MnRh6Ga (P4/mmm) | r²SCAN | ΔH<sub>f</sub> -0.27 eV atom⁻¹
Ag<sub>6</sub>CoF<sub>12</sub> (P-1) | r2SCAN+U | magnetization M 0.05 μB per atom
C<sub>3</sub>ClN (P2<sub>1</sub>/m) | MN15-L (remark: doubtful) | hole effective mass m<sub>h</sub>* harmonically averaged over directions 1.682 m₀
amorphous Ti85Te15 oxide | r2SCAN+rVV10 (remark: a learned potential made the glass) | harmonic heat capacity at 100 K 0.222 J/(g K) | harmonic heat capacity at 150 K 0.353 J/(g K) | harmonic heat capacity at 200 K 0.459 J/(g K) | harmonic heat capacity at 250 K 0.538 J/(g K) | harmonic heat capacity at 300 K 0.597 J/(g K) | harmonic heat capacity at 400 K 0.673 J/(g K)